Simulation summary

At the r2SCAN shifted to the HSE06 gap level, Na₄BeP₂ in R3̄m shows a zero-frequency electronic refractive index of 2.26, an electronic contribution to the dielectric constant of 5.11, a 589 nm refractive index of 2.54, a long-wavelength refractive-index anisotropy of 0.348, an optical anisotropy Δn (589 nm) of 0.484 and an optical absorption edge at 1 μm⁻¹ (direct transitions only) of 2.51 eV.
At the r2SCAN shifted to the HSE06 gap level, Ac₅Nb₂O₁₂ in C2/m shows a zero-frequency electronic refractive index of 2.08, an electronic contribution to the dielectric constant of 4.33, a 589 nm refractive index of 2.15, a long-wavelength refractive-index anisotropy of 0.181, an optical anisotropy Δn (589 nm) of 0.534 and an optical absorption edge at 1 μm⁻¹ (direct transitions only) of 1.89 eV.
According to r2SCAN shifted to the HSE06 gap, K2CdPb in Cmcm has a zero-frequency electronic refractive index of 3.80, an electronic contribution to the dielectric constant of 14.4, a 589 nm refractive index of 2.81, a long-wavelength refractive-index anisotropy of 0.921, an optical anisotropy Δn (589 nm) of 1.050 and an optical absorption edge at 1 μm⁻¹ (direct transitions only) of 0.46 eV.
At the r2SCAN+U+rVV10 shifted to the HSE06 gap level, TlMnPuCl₆ in P3̄1c shows a zero-frequency electronic refractive index of 1.73, an electronic contribution to the dielectric constant of 2.99, a 589 nm refractive index of 1.75, a long-wavelength refractive-index anisotropy of 0.025, an optical anisotropy Δn (589 nm) of 0.027 and an Abbe number (ν_d) of 44.
At the r2SCAN+U shifted to the HSE06 gap level, La₂NiO₄ in P4₂/ncm shows a zero-frequency electronic refractive index of 2.14, an electronic contribution to the dielectric constant of 4.56, a 589 nm refractive index of 2.19, a long-wavelength refractive-index anisotropy of 0.063, an optical anisotropy Δn (589 nm) of 0.065 and an Abbe number (ν_d) of 31.
According to r2SCAN+rVV10 shifted to the HSE06 gap, K₃Ce₂AcSe₆ in C2/m has a zero-frequency electronic refractive index of 2.04, an electronic contribution to the dielectric constant of 4.16, a 589 nm refractive index of 2.10, a long-wavelength refractive-index anisotropy of 0.096, an optical anisotropy Δn (589 nm) of 0.111 and an Abbe number (ν_d) of 25.
At the r2SCAN+U+rVV10 shifted to the HSE06 gap level, Na₂CaMnBr₆ in R3 shows a zero-frequency electronic refractive index of 1.79, an electronic contribution to the dielectric constant of 3.19, a 589 nm refractive index of 1.82, a long-wavelength refractive-index anisotropy of 0.001, an optical anisotropy Δn (589 nm) of 0.000 and an Abbe number (ν_d) of 32.
At the r2SCAN+rVV10 shifted to the HSE06 gap level, K₄Y₃InS₈ in R3̄m shows a zero-frequency electronic refractive index of 2.20, an electronic contribution to the dielectric constant of 4.83, a 589 nm refractive index of 2.33, a long-wavelength refractive-index anisotropy of 0.117, an optical anisotropy Δn (589 nm) of 0.174 and an optical absorption edge at 1 μm⁻¹ (direct transitions only) of 2.48 eV.
At the r2SCAN+rVV10 shifted to the HSE06 gap level, KAuUTe3 in Cmcm shows a zero-frequency electronic refractive index of 2.88, an electronic contribution to the dielectric constant of 8.31, a 589 nm refractive index of 3.42, a long-wavelength refractive-index anisotropy of 0.363, an optical anisotropy Δn (589 nm) of 0.596 and an optical absorption edge at 1 μm⁻¹ (direct transitions only) of 1.67 eV.
According to r2SCAN+rVV10 shifted to the HSE06 gap, C₄H₅N₃O₄S in P2₁/c has a zero-frequency electronic refractive index of 1.75, an electronic contribution to the dielectric constant of 3.05, a 589 nm refractive index of 1.78, a long-wavelength refractive-index anisotropy of 0.346, an optical anisotropy Δn (589 nm) of 0.369 and an Abbe number (ν_d) of 33.
At the r2SCAN+U shifted to the HSE06 gap level, CoMn₂TiO₆ in R3 shows a zero-frequency electronic refractive index of 2.64, an electronic contribution to the dielectric constant of 6.95, a 589 nm refractive index of 3.15, a long-wavelength refractive-index anisotropy of 0.096, an optical anisotropy Δn (589 nm) of 0.124 and an optical absorption edge at 1 μm⁻¹ (direct transitions only) of 1.84 eV.
At the r2SCAN+rVV10 shifted to the HSE06 gap level, In4SnSe7 in Pmn21 shows a zero-frequency electronic refractive index of 2.61, an electronic contribution to the dielectric constant of 6.79, a 589 nm refractive index of 2.92, a long-wavelength refractive-index anisotropy of 0.031, an optical anisotropy Δn (589 nm) of 0.062 and an optical absorption edge at 1 μm⁻¹ (direct transitions only) of 2.37 eV.
At the r2SCAN+U shifted to the HSE06 gap level, CoIn₂GeO₆ in R3 shows a zero-frequency electronic refractive index of 2.01, an electronic contribution to the dielectric constant of 4.05, a 589 nm refractive index of 2.06, a long-wavelength refractive-index anisotropy of 0.053, an optical anisotropy Δn (589 nm) of 0.058 and an optical absorption edge at 1 μm⁻¹ (direct transitions only) of 3.59 eV.
At the r2SCAN+rVV10 shifted to the HSE06 gap level, NaGaPaCl₆ in P3̄1c shows a zero-frequency electronic refractive index of 1.75, an electronic contribution to the dielectric constant of 3.05, a 589 nm refractive index of 1.78, a long-wavelength refractive-index anisotropy of 0.012, an optical anisotropy Δn (589 nm) of 0.011 and an Abbe number (ν_d) of 35.
At the r2SCAN shifted to the HSE06 gap level, NaLi₂AsS₄ in Pmn2₁ shows a zero-frequency electronic refractive index of 2.06, an electronic contribution to the dielectric constant of 4.24, a 589 nm refractive index of 2.14, a long-wavelength refractive-index anisotropy of 0.013, an optical anisotropy Δn (589 nm) of 0.018 and an Abbe number (ν_d) of 18.
At the r2SCAN+rVV10 shifted to the HSE06 gap level, K₄BaBr₆ in Cmcm shows a zero-frequency electronic refractive index of 1.67, an electronic contribution to the dielectric constant of 2.78, a 589 nm refractive index of 1.70, a long-wavelength refractive-index anisotropy of 0.017, an optical anisotropy Δn (589 nm) of 0.018 and an Abbe number (ν_d) of 36.